We ran HSE06+D3 on rhombohedral S12CO2 in #166 and found that its conventional cell volume (hexagonal axes) is 1102 Å³, its number of formula units Z is 3 and its volume per atom is 24.48 Å³.
When monoclinic Zn4MgHgS4Se2 in #8 is calculated with PET-OMAD-S (machine-learned potential), the cell volume V (Z = 2) is 520.9 Å³ and the volume per atom is 21.71 Å³.
We ran PET-OMat-S+D3(BJ) (machine-learned potential) on MgZn2S3 in R3m and found that its volume of the unit cell (hexagonal axes) is 367.0 Å³ and its number of formula units Z is 3.
When orthorhombic CoYbH4 in #63 is calculated with DFT (r2SCAN), the volume of the unit cell is 196.3 Å³ and the number of formula units Z is 4.
We ran MS-B86bl on tetragonal Pd4Au in #139 and found that its volume of the conventional unit cell is 153.0 Å³ and its number of formula units Z is 2.
We ran DFT (PBEsol) on rhombohedral LaRbS2 in #166 and found that its conventional cell volume (hexagonal axes, Z = 3) is 357.2 Å³.
We ran DFT (LDA) on tetragonal AuBaSi2Ge in #107 and found that its unit-cell volume is 203.5 Å³, its number of atoms in the cell is 10 and its volume per atom is 20.35 Å³.
We ran PET-OMAD-S (machine-learned potential) on hexagonal SnCaLi in #194 and found that its volume of the conventional unit cell is 152.7 Å³ and its number of formula units Z is 2.
When hexagonal Cu2Zn3Sr in #191 is calculated with DFT (PBEsol), the conventional cell volume is 100.8 Å³ and the number of formula units Z is 1.
When rhombohedral Zr14Al3Ca2N19 in #160 is calculated with DFT (r2SCAN), the cell volume V (hexagonal axes) is 1377 Å³ and the number of atoms in the cell is 114.
We ran r2SCAN+rVV10 on Na3Ni10O20 in Pmma and found that its cell volume V is 751.1 Å³ and its number of formula units Z is 2.
When tetragonal RhFe4Ti5 in #123 is calculated with SevenNet-0 (machine-learned potential), the cell volume is 133.6 Å³ and the number of formula units Z is 1.
We ran DFT (LDA) on tetragonal Sn4AlCu3La2 in #115 and found that its conventional cell volume (10 atoms) is 208.1 Å³.
When rocksalt YSe is calculated with DFT (r2SCAN), the unit cell volume is 191.0 Å³ and the number of atoms in the cell is 8.
When rhombohedral SnCdO3 in #155 is calculated with DFT (r2SCAN), the unit cell volume (hexagonal axes) is 389.9 Å³ and the number of formula units Z is 6.
We ran PET-OMat-S (machine-learned potential) on trigonal In4As3Sb in #156 and found that its conventional cell volume is 251.2 Å³ and its number of formula units Z is 1.